Calculated properties

Task: estimate the r²SCAN result for orthorhombic Ti₃OsB₄ [Pmmm].
Answer: net magnetization 0.00 μ_B/atom